First-principles data

Within HSE06 + spin-orbit coupling, valence-band holes in C₁₂H₂₄MgO₂ (space group P-1) (remark: The holes are so heavy that they may hop rather than move in bands, which the calculation assumes) is found to have a highest power factor normalised by the relaxation time at room temperature of 1.4 ×10¹⁰ W/(m K² s), a highest power factor normalised by the relaxation time at 600 K of 0.79 ×10¹⁰ W/(m K² s) and a highest power factor normalised by the relaxation time at 900 K of 0.73 ×10¹⁰ W/(m K² s).
Sc4P3S (space group Cmmm) was studied in DFT (r2SCAN), where its reflectivity for light of wavelength 450 nm equals 38 %, its reflectivity for light of wavelength 550 nm equals 36 %, its reflectivity for light of wavelength 633 nm equals 33 % and its reflectivity for light of wavelength 650 nm equals 33 %.